crystal, symmetry, functional, remark, result, measured
orthorhombic GdWO₄, "Cmmm, no. 65", PBEsol, -, density 8.468 g/cm³; mean distance to the nearest neighbour 2.006 Å; lattice constant a 6.884 Å; lattice constant b 6.975 Å; lattice constant c 3.308 Å; mean distance from the Gd site to its 6 nearest neighbours 2.273 Å, -
amorphous Hf₀.₈₂Sc₀.₁₈O₁.₉₁, -, r2SCAN+rVV10, a learned potential made the glass, density 8.46 g/cm³, -
rhombohedral Mg₄V₃O₇, "R-3, no. 148", r2SCAN+U, -, density 4.46 g/cm³; energy above competing phases 1 meV/atom, -
tetragonal VFe₉Al₂, "P4/mmm, no. 123", r²SCAN, elastically unstable, density 6.97 g/cm³, -
orthorhombic Ta₂NbC₃, "Immm, no. 71", r²SCAN, -, density 12.17 g/cm³; energy above competing phases 13 meV/atom; cohesive energy 8.21 eV/atom; states at Fermi level 0.31 per eV per atom, -
karrooite (magnesium dititanate), "Cmcm, no. 63", r2SCAN+rVV10, -, density 3.69 g/cm³; energy above competing phases 8 meV/atom; cohesive energy 6.55 eV/atom, density = 3.66 g/cm³ (theoretical full density)
AlIn3S4, Pm, PBEsol, -, density 4.633 g/cm³; mean distance to the nearest neighbour 2.443 Å; lattice constant a 4.454 Å; lattice constant b 3.849 Å; lattice constant c 10.45 Å; β of the conventional cell 90.29 °, -
Au3PSe4, Pmn21, r²SCAN, -, density 7.867 g/cm³; mean distance to the nearest neighbour 2.357 Å; lattice constant a 7.932 Å; lattice constant b 7.349 Å; lattice constant c 6.791 Å; mean distance from the Au site to its 6 nearest neighbours 2.843 Å, -
amorphous Ge32Se35Te33, -, r2SCAN+rVV10, a learned potential made the glass, density 4.77 g/cm³, -
GeSi8C9, I-4m2, HSE06, -, density 3.58 g/cm³; energy above competing phases 46 meV/atom, -
trigonal Zr₃₀CoIn₄CBi₁₈, "P31m, no. 157", r²SCAN, -, density 9.54 g/cm³; cohesive energy 4.81 eV/atom; states at Fermi level 0.362 per eV per atom, -
amorphous Hf₀.₆₆Ta₀.₂₁Si₀.₁₃O₂.₁₀₅, -, r2SCAN+rVV10, a learned potential made the glass, density 7.976 g/cm³; Young's modulus 117.460 GPa; mean coordination of the cations 5.859; mean bond length 2.037 Å; formation energy -3.444 eV/atom, -
tetragonal CaGa₃Al, "I4mm, no. 107", r²SCAN, -, density 4.54 g/cm³, -
monoclinic Ca₂AlGaSb₂O₁₀, "C2, no. 5", r²SCAN, -, density 4.785 g/cm³; mean distance to the nearest neighbour 1.900 Å; lattice constant a 6.721 Å; lattice constant b 9.027 Å; lattice constant c 7.297 Å; β of the conventional cell 114.5 °, -
rhombohedral BaTi₄V₆O₂₄, "R-3, no. 148", r2SCAN+U, -, density 3.17 g/cm³; energy above competing phases 6 meV/atom, -
Ti2NbMo2, R-3m, r²SCAN, -, density 7.67 g/cm³; energy above competing phases 0 meV/atom; states at Fermi level 1.06 per eV per atom, -
orthorhombic ordered Cd₀.₁₅Zn₀.₈₅O, "Pmm2, no. 25", HSE06, -, density 5.87 g/cm³; energy above competing phases 26 meV/atom, -
orthorhombic GaAlAsN, "Pmc2₁, no. 26", r²SCAN, -, density 4.838 g/cm³; mean distance to the nearest neighbour 2.079 Å; lattice constant a 3.535 Å; lattice constant b 6.192 Å; lattice constant c 5.820 Å; mean distance from the N site to its 4 nearest neighbours 1.988 Å, -
cubic actinium oxyfluoride, "F-43m, no. 216", r2SCAN+rVV10, -, density 8.34 g/cm³; energy above competing phases 36 meV/atom; cohesive energy 6.67 eV/atom, "AcOF (CaF2 type, Fm-3m): density = 8.28 g/cm³ (X-ray density from lattice constants, X-ray diffraction)"
RbTaB2O6, Pmn21, r²SCAN, -, density 4.56 g/cm³, -
trigonal Ru₆Al₄CuNi, "P3m1, no. 156", r²SCAN, -, density 8.547 g/cm³; mean distance to the nearest neighbour 2.556 Å; lattice constant a 2.732 Å; lattice constant c 25.14 Å; mean distance from the Al site to its 12 nearest neighbours 2.703 Å, -
amorphous Ta89La11 oxide, -, r2SCAN+rVV10, a learned potential made the glass, density 7.32 g/cm³, -
orthorhombic Nd₂Cu₂O₅, "Pbam, no. 55", r²SCAN, -, density 7.66 g/cm³; energy above competing phases 31 meV/atom, -
B₁₄Fe₆₉Hf₁₇ glass, -, r²SCAN, a learned potential made the glass, density 9.36 g/cm³, -
amorphous Hf₀.₇₉La₀.₂₁O₁.₈₉₅, -, r2SCAN+rVV10, a learned potential made the glass, density 8.70 g/cm³, -
amorphous Zr₀.₆Ba₀.₄O₁.₆, -, r2SCAN+rVV10, a learned potential made the glass, density 5.32 g/cm³, -
orthorhombic Ti₃PtP₂, "Pmma, no. 51", r2SCAN+rVV10, -, density 7.12 g/cm³; energy above competing phases 98 meV/atom; cohesive energy 5.80 eV/atom; states at Fermi level 0.84 per eV per atom, -
tetragonal Pd₇GaAs₂, "I4/mmm, no. 139", r²SCAN, -, density 10.09 g/cm³; energy above competing phases 31 meV/atom; cohesive energy 4.16 eV/atom; states at Fermi level 0.29 per eV per atom, -
orthorhombic LaRhS₃, "Pnma, no. 62", r2SCAN+rVV10, -, density 5.80 g/cm³; energy above competing phases 2 meV/atom; cohesive energy 5.45 eV/atom, -
rhombohedral Ir₂Cu₃, "R-3m, no. 166", r²SCAN, -, density 14.84 g/cm³; energy above competing phases 52 meV/atom; cohesive energy 5.13 eV/atom; states at Fermi level 0.61 per eV per atom, -
amorphous Ga₀.₇₈Zn₀.₂₂O₁.₃₉, -, r2SCAN+rVV10, a learned potential made the glass, density 5.202 g/cm³; Young's modulus 106 GPa; mean coordination of the cations 4.45; mean bond length 1.905 Å; formation energy -1.92 eV/atom, -
rhombohedral Ni₃MoO₆, "R3, no. 146", r2SCAN+U, -, density 5.96 g/cm³; energy above competing phases 66 meV/atom, -